Mn6AlSn (P-6m2) was studied in PBE (remark: not the ground state), where its unit cell volume (8 atoms) equals 105.0 Å³.
Within r2SCAN, AuInO2 (#166) is found to have a unit cell volume (hexagonal axes) of 177.0 Å³ and a number of formula units Z of 3.